Computed values

r2SCAN+rVV10 gives BaSrAuBi in F$\bar{4}$3m a rms displacement along one axis at 298 K (Ba) of 0.120 Å, a rms displacement along one axis at 298 K (Sr) of 0.127 Å, a rms displacement along one axis at 298 K (Au) of 0.197 Å and a rms displacement along one axis at 298 K (Bi) of 0.116 Å.
r2SCAN+rVV10 gives La2ZnS4 in Pnma a rms displacement along one axis at 298 K (La) of 0.111 Å, a rms displacement along one axis at 298 K (Zn) of 0.122 Å and a rms displacement along one axis at 298 K (S) of 0.114 Å.
r2SCAN meta-GGA predicts that sodalite-type Li$_{4}$Be$_{3}$(PO$_{4}$)$_{3}$Cl has a rms displacement along one axis at 298 K (Li) of 0.113 Å, a rms displacement along one axis at 298 K (Be) of 0.078 Å, a rms displacement along one axis at 298 K (P) of 0.065 Å, a rms displacement along one axis at 298 K (O) of 0.083 Å and a rms displacement along one axis at 298 K (Cl) of 0.120 Å.
r2SCAN meta-GGA predicts that Bi2O2(SeO4) in Ccce has a rms displacement along one axis at 298 K (Bi) of 0.089 Å, a rms displacement along one axis at 298 K (Se) of 0.078 Å and a rms displacement along one axis at 298 K (O) of 0.105 Å.
r2SCAN meta-GGA predicts that alpha-gallium(III) oxide has a rms displacement along one axis at 298 K (Ga) of 0.060 Å and a rms displacement along one axis at 298 K (O) of 0.065 Å.
r2SCAN meta-GGA predicts that DyMgSn in I4/mmm has a rms displacement along one axis at 298 K (Dy) of 0.084 Å, a rms displacement along one axis at 298 K (Mg) of 0.101 Å and a rms displacement along one axis at 298 K (Sn) of 0.083 Å.
r2SCAN meta-GGA gives Sr$_{3}$ZnON$_{2}$ in P4/mmm a rms displacement along one axis at 298 K (Sr) of 0.083 Å, a rms displacement along one axis at 298 K (Zn) of 0.087 Å, a rms displacement along one axis at 298 K (O) of 0.102 Å and a rms displacement along one axis at 298 K (N) of 0.092 Å.
r2SCAN+rVV10 gives Ba$_{3}$TaAs$_{3}$O in Pnma a rms displacement along one axis at 298 K (Ba) of 0.111 Å, a rms displacement along one axis at 298 K (Ta) of 0.090 Å, a rms displacement along one axis at 298 K (As) of 0.114 Å and a rms displacement along one axis at 298 K (O) of 0.105 Å.
r2SCAN+rVV10 gives MnFeS$_{2}$ in P$\bar{4}$m2 a rms displacement along one axis at 298 K (Mn) of 0.119 Å, a rms displacement along one axis at 298 K (Fe) of 0.119 Å and a rms displacement along one axis at 298 K (S) of 0.115 Å.
r2SCAN meta-GGA gives Nd$_{2}$MoO$_{4}$(SeO$_{3}$)$_{2}$ in P$\bar{1}$ a rms displacement along one axis at 298 K (Nd) of 0.075 Å, a rms displacement along one axis at 298 K (Mo) of 0.082 Å, a rms displacement along one axis at 298 K (Se) of 0.078 Å and a rms displacement along one axis at 298 K (O) of 0.105 Å.
r2SCAN meta-GGA gives Sr$_{3}$W$_{2}$O$_{9}$ in C2/c a rms displacement along one axis at 298 K (Sr) of 0.093 Å, a rms displacement along one axis at 298 K (W) of 0.063 Å and a rms displacement along one axis at 298 K (O) of 0.100 Å.
r2SCAN+U predicts that Sr$_{3}$Cr(BO$_{3}$)$_{3}$ in R$\bar{3}$ has a rms displacement along one axis at 298 K (Sr) of 0.079 Å, a rms displacement along one axis at 298 K (Cr) of 0.063 Å, a rms displacement along one axis at 298 K (B) of 0.073 Å and a rms displacement along one axis at 298 K (O) of 0.084 Å.
r2SCAN meta-GGA predicts that ScCo in Pm-3m has a rms displacement along one axis at 298 K (Sc) of 0.073 Å and a rms displacement along one axis at 298 K (Co) of 0.076 Å.
r2SCAN meta-GGA gives cadmium oxide in P6$_{3}$mc a rms displacement along one axis at 298 K (Cd) of 0.136 Å and a rms displacement along one axis at 298 K (O) of 0.134 Å.
r2SCAN meta-GGA gives sodium zirconium arsenate in R$\bar{3}$c a rms displacement along one axis at 298 K (Na) of 0.158 Å, a rms displacement along one axis at 298 K (Zr) of 0.073 Å, a rms displacement along one axis at 298 K (As) of 0.079 Å and a rms displacement along one axis at 298 K (O) of 0.123 Å.
r2SCAN+U gives perovskite KNiF3 in Pm-3m a rms displacement along one axis at 298 K (K) of 0.112 Å, a rms displacement along one axis at 298 K (Ni) of 0.069 Å and a rms displacement along one axis at 298 K (F) of 0.111 Å.